First-principles data

tetragonal Li2ClF (space group P4/mmm, tetragonal) by DFT (r2SCAN) => unit cell volume 51.43 Å³, number of atoms in the cell 4
hexagonal neptunium trifluoride (NpF3) (space group P63/m, hexagonal) by SevenNet-0+D3(BJ) (machine-learned potential) => volume of the conventional unit cell 124.0 Å³, number of formula units Z 2
trigonal Ba3FeRuZnO9 (space group P3m1, trigonal) by SevenNet-0 (machine-learned potential) (remark: not the ground state) => unit cell volume (15 atoms) 206.3 Å³, volume per atom 13.75 Å³
HfTiS3Se (space group Pm) by HSE06+D3 => cell volume (6 atoms) 130.5 Å³